{"formula": "VAl2", "sg": "I41/amd", "xc": "r²SCAN", "unit-cell volume [Å³]": 344.9, "number of atoms in the cell": 24}
{"formula": "ordered Ta0.6Nb0.4C", "sg": "Immm", "xc": "GGA-PBEsol", "unit-cell volume (20 atoms) [Å³]": 219.4}
{"formula": "Ta4MoC4", "sg": "I4/m", "xc": "r²SCAN", "unit-cell volume (Z = 2) [Å³]": 214.2, "volume per atom [Å³]": 11.90}
{"formula": "sodium antimonite", "sg": "C2/c", "xc": "GGA-PBEsol", "remark": "doubtful: it relaxed to a cell whose proportions differ from the given one's by over 8%", "unit-cell volume [Å³]": 242.0, "number of atoms in the cell": 16}